DFT results

the (001) Y4C7 surface (space group No. 14) (terminated by Y over 2 C, from the bulk band edges) was studied in hybrid DFT (HSE06), where its VBM depth below vacuum equals 3.27 eV.

Within hybrid DFT (HSE06), Cu2Br3F (space group No. 12) is found to have a maximum absolute site-projected moment within Cu spheres of 0.69 μB and a maximum absolute site-projected moment within Br spheres of 0.17 μB.